Within vdW-DF2, V<sub>3</sub>CrAl<sub>5</sub> [Imm2] (remark: doubtful: the cell isn't fully relaxed) is found to have a unit-cell volume (18 atoms) of 263.6 Å³.
Within PET-MAD-S 1.6+D3(BJ) (machine-learned potential), ferroelectric LiNbO<sub>3</sub> is found to have a unit-cell volume (hexagonal axes) of 311.1 Å³ and a number of formula units Z of 6.
NdAlGe [I4<sub>1</sub>md] was studied in revPBE+D3, where its unit-cell volume (12 atoms) equals 257.2 Å³.
Within r²SCAN, Hf2Ru6B [Fm-3m] is found to have a unit-cell volume of 511.9 Å³ and a number of atoms in the cell of 36.